DFT results

r²SCAN run on LaAuGa (P-6m2) finished: bulk modulus = 79 GPa
r2SCAN+rVV10 run on Ba3HoInS6 (R-3c, rhombohedral) (remark: 4f levels left out) finished: energy above hull = 0.0 meV/atom, density = 5.07 g/cm³